{"compound": "CsK3Li4Ba2Ni2As4S4", "space_group": "Pmmn", "method": "r²SCANh", "unit cell volume [Å³]": 952.0, "number of formula units Z": 2}
{"compound": "V3GeN", "space_group": "Cmcm", "method": "PET-OMAD-S (machine-learned potential)", "volume of the unit cell [Å³]": 230.4, "number of formula units Z": 4}
{"compound": "Sr2TiO3F2", "space_group": "P4/nmm, #129", "method": "SevenNet-l3i5 (machine-learned potential)", "unit cell volume [Å³]": 232.2, "number of atoms in the cell": 16}
{"compound": "intermetallic YTaGa", "space_group": "P4/nmm, #129", "method": "r²SCAN", "unit cell volume (6 atoms) [Å³]": 130.7, "volume per atom [Å³]": 21.79}
{"compound": "lanthanum platinum germanide LaPtGe3", "space_group": "I4mm, #107", "method": "r²SCAN", "unit-cell volume [Å³]": 203.1, "number of formula units Z": 2}
{"compound": "O3-NaScO2", "method": "PET-OMat-S (machine-learned potential)", "unit cell volume (hexagonal axes) [Å³]": 144.3, "number of atoms in the cell": 12}
{"compound": "Sc6Bi3TeSe2", "space_group": "C2/m, #12", "method": "GGA-PBEsol", "conventional cell volume [Å³]": 565.3, "number of atoms in the cell": 24}
{"compound": "Sn3SiGe4", "space_group": "P-43m, #215", "method": "GFN1-xTB (tight binding)", "unit cell volume (8 atoms) [Å³]": 213.3}
{"compound": "nickel monosilicide", "space_group": "P6_3/mmc, #194", "method": "r²SCAN", "cell volume (Z = 2) [Å³]": 50.13}
{"compound": "aluminum chloride", "space_group": "C2/m, #12", "method": "PET-OMATPES (a learned potential that was trained on r²SCAN), at its own relaxed structure and not DFT's", "cell volume (Z = 4) [Å³]": 373.1}
{"compound": "aluminum antimonide", "method": "r²SCAN", "volume of the conventional unit cell [Å³]": 236.4, "number of formula units Z": 4, "volume per atom [Å³]": 29.55}
{"compound": "Zr3TiGe4Si4", "space_group": "C222, #21", "method": "r²SCAN", "cell volume [Å³]": 402.0, "number of formula units Z": 2}